Calculated properties

[r²SCAN+rVV10] FeCo2B4 (Immm) (remark: another spin order may be lower): net magnetic moment = 2.56 μB per formula unit